formula & space group & theory & result \\
\hline
Y$_{3}$CTe$_{2}$ & Immm & r²SCAN+rVV10 & states at Fermi level with spin-orbit coupling 0.36 per eV per atom \\
Zr3CBi & Cmmm & DFT (r2SCAN) & states at Fermi level with spin-orbit coupling 0.63 per eV per atom \\
Nb2SbO6 & C2/c & DFT (r2SCAN) & states at Fermi level with spin-orbit coupling 0.14 per eV per atom \\
Hf$_{2}$MoRu & P4/mmm & DFT (r2SCAN) & states at Fermi level with spin-orbit coupling 0.75 per eV per atom \\
LaEu$_{2}$Pt$_{3}$Pb$_{3}$ & Amm2 & DFT (r2SCAN) & states at Fermi level with spin-orbit coupling 1.05 per eV per atom \\
BaPd$_{3}$Sn$_{2}$ & P6mm & DFT (r2SCAN) & states at Fermi level with spin-orbit coupling 0.41 per eV per atom \\
HfPd6Al & P4/mmm & DFT (r2SCAN) & states at Fermi level with spin-orbit coupling 0.30 per eV per atom \\
niobium tetratelluride (NbTe$_{4}$) & P4/mcc & r²SCAN+rVV10 & states at Fermi level with spin-orbit coupling 0.31 per eV per atom \\
EuRuTeO$_{6}$ & P$\bar{3}$1c & DFT (r2SCAN) & states at Fermi level with spin-orbit coupling 0.53 per eV per atom \\
MnPd$_{12}$Au$_{3}$ & P4/mmm & DFT (r2SCAN) & states at Fermi level with spin-orbit coupling 0.97 per eV per atom \\
Y4HfZn5 & P4/mmm & DFT (r2SCAN) & states at Fermi level with spin-orbit coupling 0.83 per eV per atom; cohesive energy with spin-orbit coupling 3.30 eV/atom \\
AgAu$_{7}$In$_{2}$Sb$_{2}$ & C2/m & DFT (r2SCAN) & states at Fermi level with spin-orbit coupling 0.34 per eV per atom \\
KAgScTe3 & P21/m & r²SCAN+rVV10 & states at Fermi level with spin-orbit coupling 0.30 per eV per atom \\
Zr$_{6}$RuIr$_{5}$ & P2/m & DFT (r2SCAN) & states at Fermi level with spin-orbit coupling 0.60 per eV per atom; cohesive energy with spin-orbit coupling 6.81 eV/atom \\
La$_{2}$Pt$_{3}$InGa$_{4}$ & P$\bar{4}$m2 & DFT (r2SCAN) & states at Fermi level with spin-orbit coupling 0.52 per eV per atom \\
NaPb$_{2}$MnBr$_{8}$ & P2/m & r²SCAN+U+rVV10 & states at Fermi level with spin-orbit coupling 0.31 per eV per atom \\
NiRh2Sn4 & C2/m & DFT (r2SCAN) & states at Fermi level with spin-orbit coupling 0.38 per eV per atom \\
UPdIn & P$\bar{6}$2m & DFT (r2SCAN) & states at Fermi level with spin-orbit coupling 0.88 per eV per atom \\
Y$_{4}$GeTe$_{3}$ & Cmmm & r²SCAN+rVV10 & states at Fermi level with spin-orbit coupling 0.37 per eV per atom \\
YbNiSi$_{2}$ & Cmcm & DFT (r2SCAN) & states at Fermi level with spin-orbit coupling 1.02 per eV per atom \\